When YAgGa3 (I4mm, No. 107) is calculated with r²SCAN, the enthalpy of formation is -0.4 eV/atom.

When SrMg2Ag9 (R-3m, No. 166) is calculated with r²SCAN, the enthalpy of formation is -0.1 eV/atom.

When CsRbTe (F-43m, No. 216) is calculated with HSE06, the enthalpy of formation is -1.1 eV/atom.

When AgIn2AsTe2 (I-4m2) is calculated with r²SCAN, the enthalpy of formation is -0.4 eV/atom.

When C12H19Cl3O2 (P2_1, No. 4) is calculated with r2SCAN+rVV10, the enthalpy of formation is -0.3 eV/atom.

We ran HSE06 on MgNi2Ga (Fm-3m, No. 225) and found that its enthalpy of formation is -0.4 eV/atom.

When Mg2Pd6Be (Fm-3m, No. 225) is calculated with r²SCAN, the enthalpy of formation is -0.5 eV/atom.

When TaAsO4 (P-1, No. 2) is calculated with r²SCAN, the enthalpy of formation is -2.3 eV/atom.

When Tl3WO3F3 (R3, No. 146) is calculated with rSCAN (remark: doubtful: it includes the strain energy of another functional's geometry), the enthalpy of formation is -2.1 eV/atom.

When RaLaZnRuO6 (Cm, No. 8) is calculated with r²SCAN, the enthalpy of formation is -2.3 eV/atom.

When CeCoOs (Imma, No. 74) is calculated with r²SCAN, the enthalpy of formation is -0.2 eV/atom.

We ran r²SCAN on ScZr2NiIr2Al3 (Amm2, No. 38) and found that its enthalpy of formation is -0.9 eV/atom.

We ran r2SCAN+U+rVV10 on Cs2NaCrBr6 (P-3m1, No. 164) and found that its enthalpy of formation is -1.6 eV/atom.

We ran r²SCAN on Zr4In2CO (P-3m1, No. 164) and found that its enthalpy of formation is -1.2 eV/atom.

We ran r²SCAN on Cs2YbP2O7 (Cm, No. 8) and found that its enthalpy of formation is -2.7 eV/atom.

When SrZnInGa2 (Imm2, No. 44) is calculated with HSE06, the enthalpy of formation is -0.4 eV/atom.